Calculated properties

When Ca2(SO4)(OH)2 (C2/c) is calculated with DFT (r2SCAN), the volume is 12.5 Å³/atom.
We ran DFT (r2SCAN) on ordered Ba0.5Sr1.5Pb (Pmc21) and found that its volume is 40.8 Å³/atom.
When CdO (Fm-3m) is calculated with vdW-DF3-opt2, the formation energy is -1.18 eV/atom. As measured, it has a formation enthalpy of -62.35 kcal/mol, or -1.352 eV/atom (298 K).
We ran r²SCAN+rVV10 on a film of Sb (0001) on MoO2 (100) (tugarinovite structure) and found that its work of separation is 0.50 J/m², its work of adhesion (at most twice the metal's surface energy) is 0.50 J/m², its contact angle is 49 degrees and its spacing is 2.36 Å.
We ran DFT (r2SCAN) on Cr2PoTe2 (C2/c) and found that its density is 7.10 g/cm³, its energy above competing phases is 4 meV/atom, its cohesive energy is 3.11 eV/atom and its states at Fermi level is 0.25 per eV per atom.
We ran HSE06 with spin–orbit coupling on p-type carriers in InBi3S6 (Cmc21) and found that its Seebeck coefficient at 300 K (doping 1e+18 per cm³) is 708 μV/K, its Seebeck coefficient at 300 K (doping 1e+19 per cm³) is 510 μV/K, its Seebeck coefficient at 300 K (doping 1e+20 per cm³) is 311 μV/K and its Seebeck coefficient at 300 K (doping 1e+21 per cm³) is 113 μV/K.
When the tetragonal WSi2 (001)/tetragonal SrO2 (001) interface is calculated with r²SCAN+rVV10 (remark: this method failed a lab check: work of separation), the work of separation is 4.09 J/m².
When Ba4AgAu3 (Pm) is calculated with DFT (r2SCAN), the shear modulus is 12.7 GPa, the Young's modulus is 33.5 GPa, the Poisson ratio is 0.32, the density is 7.60 g/cm³, the hydrostatic bulk modulus is 30.7 GPa and the universal anisotropy index is 0.54.
We ran DFT (r2SCAN) on FeNdSi (P4/nmm) and found that its absorption of a small sphere in water (400 to 700 nm) is 18 μm²/μm³ and its absorption of a small sphere in water (700 to 1350 nm) is 6.9 μm²/μm³.
We ran hybrid DFT (HSE06) on IrTiBa4O8 (Cmmm) and found that its electronic permittivity is 4.80, its refractive index is 2.19, its birefringence is 0.057, its reflectance below the gap is 0.139 and its electronic polarisability is 28.7 Å³ per formula unit.
When Ga2S3 (P21/c) is calculated with r²SCAN shifted to the HSE06 gap, the onset of direct absorption at 1 per μm is 3.67 eV, the calculated onset above band gap is 0.18 eV, the onset of direct absorption at 10 per μm is 4.08 eV, the direct absorption at 589 nm is 0.00 per μm and the efficiency of an ideal solar cell 0.5 μm thick by direct absorption is 0.7 %.
We ran DFT (r2SCAN) on LaCu2In (Fm-3m) and found that its mean Bader charge (La) is 1.31 e, its mean Bader charge (Cu) is -0.55 e and its mean Bader charge (In) is -0.22 e.
We ran DFT (r2SCAN) on Ir4InSe8 (F-43m) and found that its elastic constant (C11) is 93.6 GPa, its elastic constant (C12) is 62.5 GPa and its elastic constant (C44) is 28.2 GPa.
We ran DFT (r2SCAN) on AgCuVO4 (I-4) and found that its electron mass (in the ab plane) is 2.8 m_e and its electron mass (along c) is 1.2 m_e.
When HgCd2Se3 (Cc) is calculated with r²SCAN+rVV10, the bulk over shear modulus is 3.90, the longitudinal sound speed is 3.36 km/s, the transverse sound speed is 1.47 km/s, the mean sound speed is 1.66 km/s, the Debye temperature is 161 K and the minimum lattice thermal conductivity is 0.37 W/(m K).
When PdFeZr4 (P4/mmm) is calculated with DFT (r2SCAN), the volume is 19.3 Å³/atom.